Formula & Space group & Functional & Result \\
\hline
Rh6SnW & P4/mmm & PBEsol & volume of the unit cell (8 atoms) 115.1 Å³ \\
Ca6CuSb2 & P-62m & r2SCAN+rVV10 & volume of the unit cell 269.6 Å³; number of atoms in the cell 9; volume per atom 29.96 Å³ \\